First-principles data

Mn2Na2Se3 (C2/c) by r²SCAN -> average volume of sodium atoms by Bader partitioning 10.0 Å3, average volume of manganese atoms by Bader partitioning 15.1 Å3, average volume of selenium atoms by Bader partitioning 39.7 Å3
Zr2ON2 (P1) by r²SCAN -> average volume of zirconium atoms by Bader partitioning 10.9 Å3, average volume of oxygen atoms by Bader partitioning 13.6 Å3, average volume of nitrogen atoms by Bader partitioning 14.9 Å3